Computed values

With PET-OMAD-S (machine-learned potential), we obtain for W3Mo2 in I4/mmm, tetragonal a unit cell volume of 155.6 Å³, a number of formula units Z of 2 and a volume per atom of 15.56 Å³.

With DFT-LDA, we obtain for ordered GaSe0.25S0.75 in Cm, monoclinic a unit cell volume (16 atoms) of 341.6 Å³.

With PET-OMat-S (machine-learned potential), we obtain for PtRu8 in I4/mmm, tetragonal a unit cell volume (18 atoms) of 251.9 Å³ and a volume per atom of 13.99 Å³.

With r2SCAN+rVV10, we obtain for ordered Ga2Ge0.5Si0.5Te in I-42m, tetragonal a unit cell volume (16 atoms) of 412.3 Å³ and a volume per atom of 25.77 Å³.

With r²SCAN, we obtain for SrCaPd2In4Si2 in C2, monoclinic a unit cell volume of 445.1 Å³ and a number of formula units Z of 2.

Calculations on Ba4RhP in C2/m, monoclinic with r²SCAN yield a unit cell volume of 579.8 Å³ and a number of atoms in the cell of 12.

With PET-OMAD-S (machine-learned potential), we obtain for NaCdTeI in R3m, rhombohedral a unit cell volume (hexagonal axes, Z = 3) of 371.5 Å³.

Calculations on In4NPSb2 in I-4, tetragonal with SG4 yield a unit cell volume of 417.0 Å³, a number of atoms in the cell of 16 and a volume per atom of 26.07 Å³.

Calculations on Hf2BN in Cmcm with GGA-PBEsol yield a unit cell volume (Z = 4) of 193.3 Å³ and a volume per atom of 12.08 Å³.

Calculations on LaMoO4 in I4_1/amd, tetragonal with MACE-MPA-0 (machine-learned potential) yield a unit cell volume (24 atoms) of 404.6 Å³.

With r2SCAN+rVV10, we obtain for Al(OH)F2 in I4_1/amd, tetragonal a unit cell volume (40 atoms) of 466.8 Å³.

Calculations on diaspore (AlO(OH)) in Pnma with HSE yield a unit cell volume of 117.6 Å³ and a number of formula units Z of 4.

Calculations on BeMnSiO4 in Pc with r2SCAN+U yield a unit cell volume (14 atoms) of 151.8 Å³.

With MACE-MPA-0 (machine-learned potential), we obtain for Rb2CaClI3 in Immm, orthorhombic a unit cell volume of 633.2 Å³ and a number of atoms in the cell of 14.

Calculations on NaAlTe2 in C2/c with r²SCAN yield a unit cell volume of 501.6 Å³, a number of formula units Z of 4 and a volume per atom of 31.35 Å³.

With rev-vdW-DF2, we obtain for H3CdSeBr3 in P1 a unit cell volume (Z = 1) of 187.2 Å³ and a volume per atom of 23.39 Å³.

Calculations on AgInAsI in R3m with SevenNet-l3i5 (machine-learned potential) yield a unit cell volume (hexagonal axes) of 392.9 Å³, a number of formula units Z of 3 and a volume per atom of 32.74 Å³.

With GGA-PBEsol, we obtain for Sc2Ru4GaSn in P4/mmm a unit cell volume (Z = 1) of 122.3 Å³ and a volume per atom of 15.29 Å³.

With r2SCAN+rVV10, we obtain for SrCd(OH)2Cl2 in P3m1, trigonal a unit cell volume of 130.0 Å³ and a number of atoms in the cell of 8.

With HSE, we obtain for Rh3Sn in Fmmm, orthorhombic a unit cell volume (16 atoms) of 238.7 Å³.

Calculations on VFeCo2 in Fm-3m, cubic with r²SCAN yield a unit cell volume (16 atoms) of 187.0 Å³.

With r²SCAN, we obtain for Sm3Os2O10 in P-1, triclinic a unit cell volume (Z = 1) of 185.5 Å³.

Calculations on CoMg4Zn4 in P-6, hexagonal with GGA-PBEsol yield a unit cell volume (Z = 1) of 146.4 Å³.

Calculations on L12-ordered Fe3Pt with r²SCAN yield a unit cell volume of 52.43 Å³ and a number of formula units Z of 1.

Calculations on Ti3Ir2PdGa3 in P-62m with r²SCAN yield a unit cell volume (9 atoms) of 136.0 Å³.

With GGA-PBEsol, we obtain for HfFeRhIn in P4/nmm, tetragonal a unit cell volume of 122.8 Å³ and a number of atoms in the cell of 8.

Calculations on ordered Hf0.5Zr0.5Ga in I-4m2, tetragonal with r2SCAN+rVV10 yield a unit cell volume (16 atoms) of 298.3 Å³.

With PET-OMAD-S (machine-learned potential), we obtain for In4AlPSb4 in P4mm, tetragonal a unit cell volume of 256.6 Å³ and a number of formula units Z of 1.

With r2SCAN+D3(BJ)-ATM, we obtain for ZnCd2C3N6 in C2/m, monoclinic a unit cell volume (24 atoms) of 292.3 Å³.

Calculations on SnO2 in I-42d with PBE+D3(BJ) yield a unit cell volume of 259.2 Å³, a number of formula units Z of 4 and a volume per atom of 21.60 Å³.

With r2SCAN+D4, we obtain for BP4S3Br3 in P2_1/m, monoclinic a unit cell volume (Z = 2) of 563.4 Å³.

Calculations on BaBeNpS4 in P2_1/m, monoclinic with r²SCAN yield a unit cell volume (14 atoms) of 319.1 Å³ and a volume per atom of 22.79 Å³.